DFT results

[DFT-PBEsol] Cu2TeSe2 [No. 12], wavelength: 555, thickness: 200: b* = 3, chroma in the L*a*b* color space = 3, solar absorptance of a flat surface = 43 %, luminous transmittance in daylight (200 nm film) = 0.00 %, width of the photon-energy range with indefinite permittivity = 1.07 eV, reflectance difference between polarizations at 555 nm = 51 points